First-principles data

Q: What does r²SCAN0 give for Heusler HfRu2Sn?
A: The volume of the unit cell is 257.8 Å³ and the number of atoms in the cell is 16.

Q: What does r²SCAN+rVV10 give for monoclinic AgClSe2 (space group P21/c, #14)?
A: The cell volume (Z = 4) is 397.1 Å³ and the volume per atom is 24.82 Å³.

Task: estimate the HSE06 result for cubic OsTeTi (space group F-43m, #216).
Answer: unit cell volume (12 atoms) 227.0 Å³ and volume per atom 18.92 Å³

Q: What does MACE-MPA-0 (machine-learned potential) give for tetragonal AlGaTi2 (space group P4/mmm, #123)?
A: The conventional cell volume (4 atoms) is 63.63 Å³ and the volume per atom is 15.91 Å³.

Q: What does PBE give for orthorhombic HfO3Pb (space group Pna21, #33)?
A: The unit cell volume is 288.8 Å³, the number of atoms in the cell is 20 and the volume per atom is 14.44 Å³.

Task: estimate the r²SCAN+U result for monoclinic CuHfNiO4 (space group P2/c, #13).
Answer: volume of the unit cell 756.0 Å³, number of formula units Z 10 and volume per atom 10.80 Å³

Task: estimate the r²SCAN+rVV10 result for orthorhombic BiF6KNa2 (space group Pmn21, #31).
Answer: cell volume (Z = 2) 291.2 Å³

Q: What does HSE06 give for Mo2AlC (space group R-3m)?
A: The cell volume V (hexagonal axes) is 157.6 Å³ and the number of formula units Z is 3.

Q: What does r2SCAN give for cubic Cs2F6NaRh (space group Fm-3m, #225)?
A: The cell volume is 662.2 Å³, the number of formula units Z is 4 and the volume per atom is 16.56 Å³.

Task: estimate the HSEsol result for orthorhombic PtTa5 (space group Cmmm, #65).
Answer: unit cell volume 204.4 Å³ and number of formula units Z 2

Task: estimate the vdW-DF result for orthorhombic Al3Ni (space group Pmmm, #47).
Answer: volume of the unit cell 58.85 Å³ and number of formula units Z 1

Task: estimate the PET-OMat-S (machine-learned potential) result for tetragonal Al2CuGaRu2 (space group I4/mmm, #139).
Answer: cell volume V 326.9 Å³, number of formula units Z 4 and volume per atom 13.62 Å³

Q: What does r²SCAN+U give for monoclinic O7Se2VZn (space group P21/c, #14)?
A: The unit cell volume is 620.8 Å³, the number of formula units Z is 4 and the volume per atom is 14.11 Å³.

Q: What does r2SCAN give for orthorhombic LiRh3 (space group Imm2, #44)?
A: The conventional cell volume is 105.8 Å³ and the number of formula units Z is 2.

Q: What does r2SCAN give for trigonal CHf6O2 (space group P-31m, #162)?
A: The conventional cell volume is 140.0 Å³ and the number of formula units Z is 1.

Q: What does SevenNet-l3i5 (machine-learned potential) give for trigonal AlCr2InO8 (space group P-3m1, #164)?
A: The cell volume (12 atoms) is 179.9 Å³.